Simulation summary

Compound, Symmetry, System, Functional, Result
AgTl4F12, I4/mmm, -, r2SCAN, volume 18.1 Å³ per atom
Sn2MoHfS8, C2/m, -, HSE03, volume 23.2 Å³ per atom
TlTeI3, P2_1/c, -, HSE06, net moment 0.00 μB per atom
C3H5LiO2, P21/c, electrons, r2SCAN with spin–orbit coupling, highest power factor over relaxation time (300 K) 5.6 ×10¹⁰ W/(m K² s); highest power factor over relaxation time (600 K) 8.6 ×10¹⁰ W/(m K² s); highest power factor over relaxation time (900 K) 11 ×10¹⁰ W/(m K² s)